Computed values

## ScCs3O3 [P2_1/c, no. 14]
r2SCAN+rVV10 results
⟨q_Bader⟩(Cs): 0.79 e
⟨q_Bader⟩(Sc): 1.93 e
⟨q_Bader⟩(O): -1.43 e

## Zn5Pt4Ca2 [Fmmm, no. 69]
r²SCAN results
⟨q_Bader⟩(Ca): 1.46 e
⟨q_Bader⟩(Pt): -1.10 e
⟨q_Bader⟩(Zn): 0.30 e